formula  space group  case  theory  remark  surface ionisation potential of the most stable crystal face from one-shot GW [eV]  depth of the G0W0 quasiparticle conduction band edge below the vacuum level [eV]
hexagonal Be3SrO4  P-62c, hexagonal  (0001) surface plane  band alignment in G0W0 (on r2SCAN's bands)  from the mean of two faces 1.7 eV apart  7.13  0.34